| compound | symmetry | theory | electron affinity of the monolayer [eV] | vertical distance between the top and bottom atoms of a layer [Å] | layer strain upon isolation from the bulk [%] | basal spacing of the crystal [Å] | nearest atom-pair distance across the interlayer gap [Å] |
|---|---|---|---|---|---|---|---|
| Sb₂TeS₂ | R3̄m, no. 166 | r2SCAN+rVV10 | 4.82 | 6.93 | -0.4 | 9.61 | 3.57 |